{"compound": "monoclinic F7 Mn2 Mo1", "space_group": "P2_1, #4", "method": "r2SCAN+U", "largest atomic magnetic moment [Bohr magnetons]": 4.13, "volume magnetization μ_0M [T]": 0.00, "energy of the lowest non-ferromagnetic order relative to the ferromagnetic state [meV per magnetic atom]": -13}
{"compound": "rhombohedral Mn12 Ni4 Ta1 Ti3 Zr4", "space_group": "R3, #146", "method": "r²SCAN", "remark": "the magnetic order is undecided", "largest atomic magnetic moment [Bohr magnetons]": 3.13, "volume magnetization μ_0M [T]": 0.42, "abs(P(E_F)) [%]": 15}
{"compound": "tetragonal O2 Os2 Ti5", "space_group": "P4/mmm, #123", "method": "r²SCAN", "largest atomic magnetic moment [Bohr magnetons]": 0.78, "energy of the lowest non-ferromagnetic order relative to the ferromagnetic state [meV per magnetic atom]": -120}
{"compound": "KMn3", "space_group": "P63/mmc", "method": "r²SCAN", "largest atomic magnetic moment [Bohr magnetons]": 3.97, "volume magnetization μ_0M [T]": 0.00, "abs(P(E_F)) [%]": 0.00, "energy of the lowest non-ferromagnetic order relative to the ferromagnetic state [meV per magnetic atom]": -143}
{"compound": "Ba9Fe3N10", "space_group": "P63/m", "method": "r²SCAN", "largest atomic magnetic moment [Bohr magnetons]": 1.46, "volume magnetization μ_0M [T]": 0.00, "energy of the lowest non-ferromagnetic order relative to the ferromagnetic state [meV per magnetic atom]": -13.4}
{"compound": "monoclinic Co8 Cs1 F8 Li1 Mg3 O40 Si16", "space_group": "C2/m, #12", "method": "r2SCAN+U+rVV10", "remark": "the magnetic order is undecided", "largest atomic magnetic moment [Bohr magnetons]": 2.63, "volume magnetization μ_0M [T]": 0.29, "energy of the lowest non-ferromagnetic order relative to the ferromagnetic state [meV per magnetic atom]": 0.0}
{"compound": "Ca2MnVO6", "space_group": "P21/c", "method": "r²SCAN", "largest atomic magnetic moment [Bohr magnetons]": 2.25, "volume magnetization μ_0M [T]": 0.22, "energy of the lowest non-ferromagnetic order relative to the ferromagnetic state [meV per magnetic atom]": -24}
{"compound": "orthorhombic Al1 Ni1 Ta1", "space_group": "Cmcm, #63", "method": "r²SCAN", "remark": "the magnetic order is undecided", "largest atomic magnetic moment [Bohr magnetons]": 0.29, "volume magnetization μ_0M [T]": 0.00, "abs(P(E_F)) [%]": 0.00, "energy of the lowest non-ferromagnetic order relative to the ferromagnetic state [meV per magnetic atom]": -3}
{"compound": "monoclinic O10 Ti1 V9", "space_group": "C2/c, #15", "method": "r2SCAN+U", "largest atomic magnetic moment [Bohr magnetons]": 2.20, "volume magnetization μ_0M [T]": 0.06}
{"compound": "monoclinic Cu1 Nb1 O4", "space_group": "P2/c, #13", "method": "r²SCAN", "largest atomic magnetic moment [Bohr magnetons]": 1.02, "volume magnetization μ_0M [T]": 0.00, "energy of the lowest non-ferromagnetic order relative to the ferromagnetic state [meV per magnetic atom]": -33}
{"compound": "orthorhombic Ir1 Ni2", "space_group": "Cmcm, #63", "method": "r²SCAN", "largest atomic magnetic moment [Bohr magnetons]": 0.90, "volume magnetization μ_0M [T]": 0.82, "abs(P(E_F)) [%]": 35, "energy of the lowest non-ferromagnetic order relative to the ferromagnetic state [meV per magnetic atom]": 47}
{"compound": "tetragonal Bi31 Gd1 O16 Se32", "space_group": "P4mm, #99", "method": "r2SCAN+rVV10", "remark": "the magnetic order is undecided", "largest atomic magnetic moment [Bohr magnetons]": 6.97}
{"compound": "triclinic Cu1 Ni9 O10", "space_group": "P-1, #2", "method": "r2SCAN+U", "remark": "the magnetic order is undecided", "largest atomic magnetic moment [Bohr magnetons]": 1.66, "volume magnetization μ_0M [T]": 0.06}
{"compound": "hexagonal cobalt metastannate", "space_group": "P6_3mc, #186", "method": "r2SCAN+U", "remark": "the magnetic order is undecided", "largest atomic magnetic moment [Bohr magnetons]": 2.52, "volume magnetization μ_0M [T]": 0.00}
{"compound": "triclinic Ga11 Ru1 Se30", "space_group": "P1, #1", "method": "r2SCAN+rVV10", "remark": "the magnetic order is undecided", "largest atomic magnetic moment [Bohr magnetons]": 0.59, "volume magnetization μ_0M [T]": 0.01, "energy of the lowest non-ferromagnetic order relative to the ferromagnetic state [meV per magnetic atom]": 0.0}
{"compound": "tetragonal Be2 Co1 Fe4 Si1", "space_group": "I4/mcm, #140", "method": "r²SCAN", "largest atomic magnetic moment [Bohr magnetons]": 2.61, "volume magnetization μ_0M [T]": 1.58, "abs(P(E_F)) [%]": 52, "energy of the lowest non-ferromagnetic order relative to the ferromagnetic state [meV per magnetic atom]": 96}
{"compound": "orthorhombic Ni2 Pd4 Sc1", "space_group": "Cmmm, #65", "method": "GGA-PBEsol", "remark": "the magnetic order is undecided", "largest atomic magnetic moment [Bohr magnetons]": 0.73, "volume magnetization μ_0M [T]": 0.19, "abs(P(E_F)) [%]": 59, "energy of the lowest non-ferromagnetic order relative to the ferromagnetic state [meV per magnetic atom]": 0.0}
{"compound": "monoclinic O4 V1 Zr1", "space_group": "C2/m, #12", "method": "r2SCAN+U", "remark": "the magnetic order is undecided", "largest atomic magnetic moment [Bohr magnetons]": 0.74, "volume magnetization μ_0M [T]": 0.00, "energy of the lowest non-ferromagnetic order relative to the ferromagnetic state [meV per magnetic atom]": 0.0}
{"compound": "CoInSn2", "space_group": "Cmmm", "method": "r²SCAN", "largest atomic magnetic moment [Bohr magnetons]": 0.94, "volume magnetization μ_0M [T]": 0.00, "abs(P(E_F)) [%]": 0.00, "energy of the lowest non-ferromagnetic order relative to the ferromagnetic state [meV per magnetic atom]": -17.9}
{"compound": "orthorhombic O4 Ta1 Ti1", "space_group": "Pmma, #51", "method": "r2SCAN+U", "remark": "the magnetic order is undecided", "largest atomic magnetic moment [Bohr magnetons]": 0.52, "volume magnetization μ_0M [T]": 0.12, "abs(P(E_F)) [%]": 64, "energy of the lowest non-ferromagnetic order relative to the ferromagnetic state [meV per magnetic atom]": 0.0}
{"compound": "cubic ordered YMg0.75Zn0.25", "space_group": "Im-3m, #229", "method": "r²SCAN", "largest atomic magnetic moment [Bohr magnetons]": 0.11, "volume magnetization μ_0M [T]": 0.06, "abs(P(E_F)) [%]": 16, "energy of the lowest non-ferromagnetic order relative to the ferromagnetic state [meV per magnetic atom]": 4.2}
{"compound": "cubic Au3 Cu4 O12 Pb1", "space_group": "Im-3, #204", "method": "r2SCAN+U", "largest atomic magnetic moment [Bohr magnetons]": 0.82, "volume magnetization μ_0M [T]": 0.00, "abs(P(E_F)) [%]": 0.00}
{"compound": "orthorhombic F7 La1 Ru1", "space_group": "Pna2_1, #33", "method": "r2SCAN+rVV10", "remark": "the magnetic order is undecided", "largest atomic magnetic moment [Bohr magnetons]": 1.16, "volume magnetization μ_0M [T]": 0.19, "energy of the lowest non-ferromagnetic order relative to the ferromagnetic state [meV per magnetic atom]": 0.0}
{"compound": "tetragonal Mn2 Pd9 Ta1", "space_group": "P4/mmm, #123", "method": "r²SCAN", "remark": "the magnetic order is undecided", "largest atomic magnetic moment [Bohr magnetons]": 4.21, "volume magnetization μ_0M [T]": 0.00, "abs(P(E_F)) [%]": 0.00, "energy of the lowest non-ferromagnetic order relative to the ferromagnetic state [meV per magnetic atom]": -3}